tetragonal BaSr₄Be₂TiN₆ (space group P4/nmm)
functional: DFT (PBEsol)
unit-cell volume: 464.8 Å³
number of formula units Z: 2
volume per atom: 16.60 Å³

Ge3S5Te (space group P31m)
functional: rVV10
cell volume: 198.3 Å³
number of formula units Z: 1
volume per atom: 22.04 Å³

monoclinic RaMn(PO₄)F₂ (space group P2₁/c)
functional: r2SCAN+U
unit cell volume: 492.1 Å³
number of atoms in the cell: 36

monoclinic CoAu₂Sn₄ (space group C2/m)
functional: DFT (PBEsol)
conventional cell volume: 296.0 Å³
number of atoms in the cell: 14

CeCuSn (space group P63mc)
functional: r2SCAN meta-GGA
unit cell volume: 142.1 Å³
number of formula units Z: 2

orthorhombic TiVSi₄ (space group Amm2)
functional: DFT (PBEsol)
cell volume V: 159.7 Å³
number of atoms in the cell: 12

orthorhombic Ta₂VSi₂Ge (space group Cmmm)
functional: HSE06 hybrid DFT
unit cell volume: 180.3 Å³
number of formula units Z: 2
volume per atom: 15.03 Å³

trigonal Cd₃SSeTe (space group P3m1)
functional: DFT (PBE)
cell volume V: 183.3 Å³
number of formula units Z: 1